{"compound": "monoclinic Cd2Hg3S2Te3", "space_group": "No. 8", "method": "r²SCAN", "volume of the conventional unit cell [Å³]": 624.5, "number of atoms in the cell": 20}
{"compound": "rhombohedral Mn2Fe5O2N6", "space_group": "No. 160", "method": "r²SCAN", "volume of the conventional unit cell (hexagonal axes) [Å³]": 477.9, "number of atoms in the cell": 45}
{"compound": "beta-molybdenum digermanide", "space_group": "No. 139", "method": "GGA-PBEsol", "volume of the conventional unit cell (Z = 2) [Å³]": 89.01}
{"compound": "tetragonal Nb3Re2Sn2", "space_group": "No. 139", "method": "r²SCAN", "volume of the conventional unit cell (Z = 2) [Å³]": 254.4}
{"compound": "tetragonal RbLiCoSe2", "space_group": "No. 119", "method": "GGA-PBEsol", "remark": "not the ground state", "volume of the conventional unit cell (10 atoms) [Å³]": 222.7}
{"compound": "orthorhombic NbMoSi4", "space_group": "No. 65", "method": "PET-OMat-S (machine-learned potential)", "volume of the conventional unit cell (Z = 2) [Å³]": 170.2, "volume per atom [Å³]": 14.18}
{"compound": "tetragonal LaSc2Ga", "space_group": "No. 123", "method": "r²SCAN", "volume of the conventional unit cell [Å³]": 97.60, "number of formula units Z": 1}
{"compound": "Pb2MgSi2O7", "space_group": "P-421m", "method": "SevenNet-0 (machine-learned potential)", "volume of the conventional unit cell (24 atoms) [Å³]": 355.1}
{"compound": "monoclinic Cd2ZnS3", "space_group": "No. 9", "method": "GGA-PBEsol", "volume of the conventional unit cell [Å³]": 546.5, "number of formula units Z": 4}
{"compound": "rock-salt tin selenide", "space_group": "No. 225", "method": "LDA", "volume of the conventional unit cell (8 atoms) [Å³]": 205.0}
{"compound": "monoclinic La4O4SSe", "space_group": "No. 10", "method": "SevenNet-0 (machine-learned potential)", "volume of the conventional unit cell (10 atoms) [Å³]": 204.2}
{"compound": "orthorhombic Mg3In3Sn2", "space_group": "No. 47", "method": "r²SCAN", "volume of the conventional unit cell [Å³]": 191.7, "number of formula units Z": 1}
{"compound": "hexagonal molybdenum phosphide", "space_group": "No. 194", "method": "LAK", "volume of the conventional unit cell [Å³]": 59.11, "number of formula units Z": 2}
{"compound": "K3Au3Sb2", "space_group": "R-3m", "method": "r2SCAN+rVV10", "volume of the conventional unit cell (hexagonal axes) [Å³]": 706.6, "number of atoms in the cell": 24}
{"compound": "HfCrIr6", "space_group": "P4/mmm", "method": "LDA", "volume of the conventional unit cell [Å³]": 112.3, "number of atoms in the cell": 8}
{"compound": "hexagonal YMn4B", "space_group": "No. 191", "method": "r²SCAN", "volume of the conventional unit cell (12 atoms) [Å³]": 175.4}
{"compound": "monoclinic Cs4AgAuBi2", "space_group": "No. 12", "method": "PET-OMAD-S (machine-learned potential)", "volume of the conventional unit cell (16 atoms) [Å³]": 669.5}
{"compound": "SrMgGe", "space_group": "Pnma", "method": "GGA-PBEsol", "volume of the conventional unit cell (12 atoms) [Å³]": 301.7}
{"compound": "orthorhombic NbZr3Si4", "space_group": "No. 47", "method": "PET-OMat-S (machine-learned potential)", "volume of the conventional unit cell [Å³]": 141.9, "number of formula units Z": 1}
{"compound": "monoclinic Cu3Si2Bi3", "space_group": "No. 6", "method": "r2SCAN+rVV10", "volume of the conventional unit cell (Z = 10) [Å³]": 1714}
{"compound": "orthorhombic MoRu7", "space_group": "No. 35", "method": "HSE", "volume of the conventional unit cell [Å³]": 215.2, "number of formula units Z": 2}
{"compound": "monoclinic CsAlTe2", "space_group": "No. 15", "method": "HSE12s", "volume of the conventional unit cell (Z = 4) [Å³]": 682.2, "volume per atom [Å³]": 42.64}
{"compound": "Al9O12(NO2)F2", "space_group": "P-1", "method": "r2SCAN+rVV10", "volume of the conventional unit cell [Å³]": 486.2, "number of formula units Z": 2}
{"compound": "hexagonal RbBeSb", "space_group": "No. 187", "method": "r²SCAN", "volume of the conventional unit cell [Å³]": 89.75, "number of atoms in the cell": 3, "volume per atom [Å³]": 29.92}
{"compound": "trigonal InGaSe2", "space_group": "No. 164", "method": "PBE+D3(BJ)", "volume of the conventional unit cell [Å³]": 215.4, "number of formula units Z": 2}
{"compound": "orthorhombic Na2AuAs", "space_group": "No. 63", "method": "PBE+D3", "volume of the conventional unit cell [Å³]": 358.2, "number of formula units Z": 4}
{"compound": "wurtzite boron arsenide", "space_group": "No. 186", "method": "HSEsol", "volume of the conventional unit cell [Å³]": 53.44, "number of atoms in the cell": 4}
{"compound": "Ca2ZrVS6", "space_group": "P-3m1", "method": "GGA-PBE", "volume of the conventional unit cell [Å³]": 226.7, "number of atoms in the cell": 10}
{"compound": "monoclinic Sn3PbO4", "space_group": "No. 8", "method": "rev-vdW-DF2", "volume of the conventional unit cell (16 atoms) [Å³]": 291.0, "volume per atom [Å³]": 18.19}
{"compound": "orthorhombic BeHgS2", "space_group": "No. 31", "method": "r²SCAN", "volume of the conventional unit cell [Å³]": 154.0, "number of formula units Z": 2, "volume per atom [Å³]": 19.25}
{"compound": "monoclinic magnesium indium sulfide", "space_group": "No. 10", "method": "r2SCAN+rVV10", "volume of the conventional unit cell [Å³]": 146.3, "number of atoms in the cell": 7}
{"compound": "Ag4CaP2", "space_group": "R-3m", "method": "r²SCAN", "volume of the conventional unit cell (hexagonal axes) [Å³]": 395.1, "number of formula units Z": 3}